DFT results

According to r2SCAN+rVV10 and r2SCAN, NaBaP [P-62m] has a frequency of the most intense Raman mode of 188 cm⁻¹, an area % of the strongest Raman peak of 23, a scattering efficiency of the strongest Raman-active phonon of 700 ×10⁻⁹ per cm per sr, a Raman efficiency (total) of 3100 ×10⁻⁹ per cm per sr and an average electronic contribution to the dielectric constant of 7.31.